PdZr$_4$As (space group P4/mcc, no. 124) was studied in DFT-r2SCAN, where its field gradient Vzz (Zr) equals 4.01 ×10²¹ V/m², its field gradient's asymmetry (Zr) equals 0.20, its quadrupole coupling size (Zr) equals 17.1 MHz, its highest NQR line (Zr) equals 5.08 MHz, its field gradient Vzz (As) equals 17.9 ×10²¹ V/m² and its field gradient's asymmetry (As) equals 0.00. Within DFT-r2SCAN, Ta$_5$S$_8$ (space group P6$_3$/mmc, no. 194) is found to have a mean on site force constant (Ta) of 294 N/m and a mean on site force constant (S) of 193 N/m. InV$_6$Ge (space group Pm$\bar{3}$, no. 200) was studied in r2SCAN+SOC, where its orbital moments (spins along [111], V) equals -0.020 μB and its orbital moments (spins along [2 −1 −1], V) equals -0.021 μB. Within DFT-r2SCAN, GaCu$_2$PdSr (space group Imm2, no. 44) is found to have a quadrupole coupling size (Pd) of 94.3 MHz, a highest NQR line (Pd) of 26.4 MHz, a field gradient Vzz (Ga) of -2.44 ×10²¹ V/m², a field gradient's asymmetry (Ga) of 0.57, a quadrupole coupling size (Ga) of 10.1 MHz and a highest NQR line (Ga) of 5.32 MHz. Within DFT-r2SCAN, In$_3$AgBa$_2$Ge$_4$ (space group P$\bar{4}$m2, no. 115) is found to have a density of 6.52 g/cm³. Within DFT-r2SCAN, Al$_2$Ca$_3$N$_4$ (space group Pnnm, no. 58) is found to have a mean electron mass of 0.40 electron masses. Within HSE06+SOC, hole-type charge carriers in high cristobalite (SiO$_2$) is found to have a Seebeck coefficient at 300 K (doping 1e+18 per cm³) of 757 μV/K, a Seebeck coefficient at 300 K (doping 1e+19 per cm³) of 559 μV/K, a Seebeck coefficient at 300 K (doping 1e+20 per cm³) of 360 μV/K and a Seebeck coefficient at 300 K (doping 1e+21 per cm³) of 163 μV/K. In the lab, MgSiO3 (Pnma) shows a thermal conductivity of 5.1 W/(m K) (perovskite, 300 K, dense body). bridgmanite (MgSiO$_3$) (evaluated at temperature T = 300 K) was studied in DFT-r2SCAN, where its lattice thermal conductivity (a) equals 15 W/(m K), its lattice thermal conductivity (b) equals 16 W/(m K) and its lattice thermal conductivity (c) equals 16 W/(m K).